Simulation summary

formula & symmetry & system & theory & remark & result \\
\hline
Ta(110) in contact with Nb2O5(111) & - & - & r2SCAN+rVV10 & this method failed its lab check & work of separation 2.85 J m-2; adhesion work (no more than twice the surface energy of the metal) 2.85 J m-2; angle of contact 90 degrees \\
AuNi2Zn & I-4m2 & on the lattice of AuCu2Zn & MACE-MPA-0 (machine-learned potential) & - & lowest zone-centre optic mode frequency (negative when imaginary) 86.91 cm^-1 \\
hexagonal MoRu2Co intermetallic & P-6m2, hexagonal & (11-20) facet, 5.4 Å thick film & r2SCAN+rVV10 & - & work function Φ 4.40 eV \\
tetragonal Sc2CuIn intermetallic & P4/mmm, tetragonal & - & r2SCAN & - & Sc 3d orbital occupancy per atom 1.9; Sc 3d-band center vs. E_F (occupied states) -1.86 eV; Cu 3d orbital occupancy per atom 9.7; Cu 3d-band center vs. E_F (occupied states) -3.38 eV; In 5s orbital occupancy per atom 1.2; In 5s-band center vs. E_F (occupied states) -5.99 eV \\